{"formula": "fluorite-type SrCl2", "sg": "Fm-3m", "xc": "DFT-PBEsol", "unit cell volume [Å³]": 330.9, "number of formula units Z": 4}
{"formula": "sodium yttrium fluoride (NaYF₄)", "sg": "R3̄m", "xc": "DFT (LDA)", "unit cell volume (hexagonal axes) [Å³]": 230.6, "number of formula units Z": 3}
{"formula": "GdTiB₃C", "sg": "Pbam", "xc": "PBE+U", "unit cell volume [Å³]": 246.5, "number of atoms in the cell": 24}
{"formula": "Al₃BiSb₂O₆", "sg": "C2/m", "xc": "DFT-r2SCAN", "unit cell volume [Å³]": 314.7, "number of formula units Z": 2, "volume per atom [Å³]": 13.11}
{"formula": "manganese oxide (Mn₅O₈)", "sg": "C2/m", "xc": "DFT-PBEsol", "unit cell volume [Å³]": 260.1, "number of formula units Z": 2}
{"formula": "(S₄Br₂)(BBr₃)₂", "sg": "C2", "xc": "r2SCAN+D4", "unit cell volume [Å³]": 885.4, "number of formula units Z": 2}
{"formula": "GeAsTe", "sg": "P3̄m1", "xc": "vdW-DF3-opt2", "unit cell volume (Z = 2) [Å³]": 152.7}
{"formula": "BiTeCl", "sg": "P63mc", "xc": "DFT (LDA)", "unit cell volume (6 atoms) [Å³]": 185.0}
{"formula": "HgZnSTe", "sg": "R3m", "xc": "revPBE+D3(BJ)", "unit cell volume (hexagonal axes) [Å³]": 319.3, "number of formula units Z": 3}
{"formula": "TiWRuCu", "sg": "P4mm", "xc": "DFT-PBEsol", "unit cell volume [Å³]": 56.30, "number of formula units Z": 1}
{"formula": "calcium cadmium gallium nitride (CaCd₂Ga₂N₄)", "sg": "Cm", "xc": "r2SCAN+SOC", "unit cell volume [Å³]": 248.5, "number of formula units Z": 2}
{"formula": "WPt2Se4STe", "sg": "Cm", "xc": "DFT-PBEsol", "unit cell volume [Å³]": 369.5, "number of atoms in the cell": 18, "volume per atom [Å³]": 20.53}
{"formula": "Ti₂MoCo intermetallic", "sg": "Fm3̄m", "xc": "EAM (force field)", "unit cell volume [Å³]": 250.9, "number of atoms in the cell": 16}
{"formula": "copper silicide (Cu₂Si)", "sg": "P4/nmm", "xc": "DFT-r2SCAN", "unit cell volume (Z = 2) [Å³]": 75.95}
{"formula": "MnFe₂Co₂Ni₇ intermetallic", "sg": "Amm2", "xc": "MEAM (force field)", "unit cell volume (Z = 2) [Å³]": 270.5}
{"formula": "titanium palladium selenide (Ti₆PdSe₂)", "sg": "P6̄2m", "xc": "DFT-PBEsol", "unit cell volume [Å³]": 142.1, "number of formula units Z": 1}
{"formula": "ZrMnFe intermetallic", "sg": "Imma", "xc": "DFT-r2SCAN", "unit cell volume (Z = 4) [Å³]": 184.0, "volume per atom [Å³]": 15.33}
{"formula": "Li2TaNbO6", "sg": "R-3", "xc": "SevenNet-0 (machine-learned potential)", "unit cell volume (hexagonal axes) [Å³]": 330.0, "number of formula units Z": 3, "volume per atom [Å³]": 11.00}
{"formula": "Ti₆WAl₃ intermetallic", "sg": "P2₁/m", "xc": "DFT-r2SCAN", "unit cell volume [Å³]": 328.0, "number of atoms in the cell": 20}
{"formula": "potassium yttrium titanium oxide (KYTi₂O₆)", "sg": "Amm2", "xc": "LAK", "unit cell volume [Å³]": 239.9, "number of formula units Z": 2, "volume per atom [Å³]": 11.99}
{"formula": "AuZn₅ intermetallic", "sg": "Cmmm", "xc": "OFR2", "unit cell volume (Z = 2) [Å³]": 172.7}
{"formula": "SrPt2As2", "sg": "P4/nmm", "xc": "PET-OMat-S (machine-learned potential)", "unit cell volume (10 atoms) [Å³]": 205.3, "volume per atom [Å³]": 20.53}
{"formula": "HgSnNAs", "sg": "P3m1", "xc": "DFT-PBE", "unit cell volume [Å³]": 93.65, "number of formula units Z": 1}
{"formula": "indium aluminum arsenide (In₂Al₃As₅)", "sg": "Imm2", "xc": "DFT-r2SCAN", "unit cell volume [Å³]": 498.3, "number of formula units Z": 2}
{"formula": "delafossite AgInO₂", "xc": "DFT-HSE06", "unit cell volume (hexagonal axes) [Å³]": 177.7, "number of formula units Z": 3}
{"formula": "barium lanthanum tantalum oxide (Ba₂LaTaO₆)", "sg": "Amm2", "xc": "DFT-PBE", "unit cell volume [Å³]": 368.2, "number of atoms in the cell": 20, "volume per atom [Å³]": 18.41}
{"formula": "zinc-blende CdSe", "sg": "F4̄3m", "xc": "PET-OMat-S (machine-learned potential)", "unit cell volume (Z = 4) [Å³]": 239.2}
{"formula": "Cs₃H₂F", "sg": "Fmmm", "xc": "DFT-PBEsol", "unit cell volume (24 atoms) [Å³]": 688.4, "volume per atom [Å³]": 28.68}
{"formula": "NaYSi₂N₄", "sg": "I4̄", "xc": "DFT-r2SCAN", "unit cell volume [Å³]": 185.0, "number of formula units Z": 2}
{"formula": "TlBi(PO₄)₂", "sg": "I4̄", "xc": "DFT-r2SCAN", "unit cell volume (24 atoms) [Å³]": 272.6, "volume per atom [Å³]": 11.36}
{"formula": "ordered CdSe₀.₅Te₀.₅", "sg": "R3m", "xc": "PET-OMAD-S (machine-learned potential)", "unit cell volume (hexagonal axes, 12 atoms) [Å³]": 373.4}
{"formula": "Ti₂HfSn intermetallic", "sg": "Cmcm", "xc": "PET-OMat-S (machine-learned potential)", "unit cell volume [Å³]": 307.9, "number of atoms in the cell": 16}